Calculated properties

Within r2SCAN+rVV10, ScTe3 in P2_1/m is found to have a colour CIELAB (L*) of 67, a colour CIELAB (a*) of 7, a colour CIELAB (b*) of 0.00 and a colour CIELAB (C*) of 7.
SrPtAs in P-6m2 was studied in DFT (r2SCAN), where its colour CIELAB (L*) equals 76, its colour CIELAB (a*) equals 1, its colour CIELAB (b*) equals 20 and its colour CIELAB (C*) equals 20.
Within DFT (r2SCAN), CTa3Zn3 in Fd-3m is found to have a colour CIELAB (L*) of 76, a colour CIELAB (a*) of 1, a colour CIELAB (b*) of 2 and a colour CIELAB (C*) of 2.
Au2InPtSr in Imm2 was studied in DFT (r2SCAN), where its colour CIELAB (L*) equals 79, its colour CIELAB (a*) equals 2, its colour CIELAB (b*) equals 2 and its colour CIELAB (C*) equals 3.
Sr3Pd4Si4 in Immm was studied in DFT (r2SCAN), where its colour CIELAB (L*) equals 80, its colour CIELAB (a*) equals -3, its colour CIELAB (b*) equals 10 and its colour CIELAB (C*) equals 11.
L12 Ag3In was studied in DFT (r2SCAN), where its colour CIELAB (L*) equals 94, its colour CIELAB (a*) equals -3, its colour CIELAB (b*) equals 11 and its colour CIELAB (C*) equals 11.
Au5Ge2Bi2 in C2/m was studied in DFT (r2SCAN), where its colour CIELAB (L*) equals 84, its colour CIELAB (a*) equals 0.00, its colour CIELAB (b*) equals 1 and its colour CIELAB (C*) equals 1.
BaCd4Sr2 in Immm was studied in DFT (r2SCAN), where its colour CIELAB (L*) equals 84, its colour CIELAB (a*) equals -3, its colour CIELAB (b*) equals 10 and its colour CIELAB (C*) equals 10.
Gd2MgTl in Fm-3m was studied in DFT (r2SCAN), where its colour CIELAB (L*) equals 79, its colour CIELAB (a*) equals -1, its colour CIELAB (b*) equals 2 and its colour CIELAB (C*) equals 3.
Sc3Ag2Sn4 in C2/m was studied in DFT (r2SCAN), where its colour CIELAB (L*) equals 79, its colour CIELAB (a*) equals -1, its colour CIELAB (b*) equals 4 and its colour CIELAB (C*) equals 4.
GaRuY2 in P4/mmm was studied in DFT (r2SCAN), where its colour CIELAB (L*) equals 74, its colour CIELAB (a*) equals 1, its colour CIELAB (b*) equals -1 and its colour CIELAB (C*) equals 2.
IrBe2 in Cmcm was studied in DFT (r2SCAN), where its colour CIELAB (L*) equals 74, its colour CIELAB (a*) equals -1, its colour CIELAB (b*) equals 1 and its colour CIELAB (C*) equals 1.
Within DFT (r2SCAN), OScTaZr2 in P4/mmm is found to have a colour CIELAB (L*) of 81, a colour CIELAB (a*) of -1, a colour CIELAB (b*) of 2 and a colour CIELAB (C*) of 3.
Within r2SCAN+rVV10, BaCuSb2 in Cmcm is found to have a colour CIELAB (L*) of 70, a colour CIELAB (a*) of 4, a colour CIELAB (b*) of -1 and a colour CIELAB (C*) of 4.
CuIn3Sr2 in Cm was studied in DFT (r2SCAN), where its colour CIELAB (L*) equals 81, its colour CIELAB (a*) equals -1, its colour CIELAB (b*) equals 6 and its colour CIELAB (C*) equals 6.
Within DFT (r2SCAN), CaHf4Rh5 in P4/mmm is found to have a colour CIELAB (L*) of 69, a colour CIELAB (a*) of 9, a colour CIELAB (b*) of 7 and a colour CIELAB (C*) of 12.
Within DFT (r2SCAN), HfCoRhIn in F-43m is found to have a colour CIELAB (L*) of 74, a colour CIELAB (a*) of -5, a colour CIELAB (b*) of 3 and a colour CIELAB (C*) of 6.
PtY2Zn5 in Cmcm was studied in DFT (r2SCAN), where its colour CIELAB (L*) equals 86, its colour CIELAB (a*) equals -1, its colour CIELAB (b*) equals 15 and its colour CIELAB (C*) equals 15.
Within DFT (r2SCAN), CCoSr in P2_1/c is found to have a colour CIELAB (L*) of 73, a colour CIELAB (a*) of -1, a colour CIELAB (b*) of 4 and a colour CIELAB (C*) of 4.
Within DFT (r2SCAN), NiPdTe3 in Pm is found to have a colour CIELAB (L*) of 84, a colour CIELAB (a*) of 1, a colour CIELAB (b*) of 4 and a colour CIELAB (C*) of 4.
AuC3Sc4 in P6_3/mmc was studied in DFT (r2SCAN), where its colour CIELAB (L*) equals 83, its colour CIELAB (a*) equals -3, its colour CIELAB (b*) equals 10 and its colour CIELAB (C*) equals 10.
Within DFT (r2SCAN), AuCu4Y in F-43m is found to have a colour CIELAB (L*) of 77, a colour CIELAB (a*) of -8, a colour CIELAB (b*) of -3 and a colour CIELAB (C*) of 9.
Within DFT (r2SCAN), Sc2CoGaC in P4/mmm is found to have a colour CIELAB (L*) of 77, a colour CIELAB (a*) of 1, a colour CIELAB (b*) of 3 and a colour CIELAB (C*) of 4.
Within r2SCAN+rVV10, Hf4InS8 in R-3m is found to have a colour CIELAB (L*) of 57, a colour CIELAB (a*) of 2, a colour CIELAB (b*) of -13 and a colour CIELAB (C*) of 13.